Calculated properties

r2SCAN run on monoclinic Y₂Ta₄Ga₃N₃ in #15 finished: electric field gradient V_zz at Y = 2.26 ×10²¹ V/m², yttrium electric field gradient (EFG) asymmetry parameter = 0.32
r2SCAN run on Ti3Co4Sn in P4/mmm finished: electric field gradient V_zz at Co = 0.53 ×10²¹ V/m², cobalt electric field gradient (EFG) asymmetry parameter = 0.38, Co NQCC (absolute value) = 5.39 MHz, highest NQR transition frequency for Co = 1.14 MHz, electric field gradient V_zz at Sn = 2.09 ×10²¹ V/m², tin electric field gradient (EFG) asymmetry parameter = 0.00
r²SCAN+rVV10 run on monoclinic CsRaNbS₄ in #11 finished: electric field gradient V_zz at Cs = 2.83 ×10²¹ V/m², cesium electric field gradient (EFG) asymmetry parameter = 0.68, Cs NQCC (absolute value) = 0.235 MHz, highest NQR transition frequency for Cs = 0.048 MHz, electric field gradient V_zz at Ra = -17.9 ×10²¹ V/m², radium electric field gradient (EFG) asymmetry parameter = 0.59
r2SCAN run on cubic Cu₆MnTaSe₈ in #216 finished: electric field gradient V_zz at Cu = 0.85 ×10²¹ V/m², copper electric field gradient (EFG) asymmetry parameter = 0.69, Cu NQCC (absolute value) = 4.54 MHz, highest NQR transition frequency for Cu = 2.44 MHz, electric field gradient V_zz at Mn = -0.02 ×10²¹ V/m², manganese electric field gradient (EFG) asymmetry parameter = 0.00
r²SCAN+rVV10 run on Rb2Tl3GaBr6 in C2/m finished: electric field gradient V_zz at Rb = -0.67 ×10²¹ V/m², rubidium electric field gradient (EFG) asymmetry parameter = 0.39, Rb NQCC (absolute value) = 2.18 MHz, highest NQR transition frequency for Rb = 1.12 MHz, electric field gradient V_zz at Ga = -1.32 ×10²¹ V/m², gallium electric field gradient (EFG) asymmetry parameter = 0.23
r2SCAN run on tetragonal MgRh₂In₂ in #127 finished: electric field gradient V_zz at Mg = 2.67 ×10²¹ V/m², magnesium electric field gradient (EFG) asymmetry parameter = 0.00, Mg NQCC (absolute value) = 12.8 MHz, highest NQR transition frequency for Mg = 3.85 MHz, electric field gradient V_zz at Rh = 1.84 ×10²¹ V/m², rhodium electric field gradient (EFG) asymmetry parameter = 0.88
r2SCAN run on trigonal CaPbMo₂O₈ in #164 finished: electric field gradient V_zz at Ca = -2.83 ×10²¹ V/m², calcium electric field gradient (EFG) asymmetry parameter = 0.00, Ca NQCC (absolute value) = 2.80 MHz, highest NQR transition frequency for Ca = 0.599 MHz, electric field gradient V_zz at Pb = -23.4 ×10²¹ V/m², lead electric field gradient (EFG) asymmetry parameter = 0.00
r2SCAN run on orthorhombic Mg₂NiRuGe₂ in #72 finished: electric field gradient V_zz at Ge = -4.79 ×10²¹ V/m², germanium electric field gradient (EFG) asymmetry parameter = 0.55, Ge NQCC (absolute value) = 22.7 MHz, highest NQR transition frequency for Ge = 3.69 MHz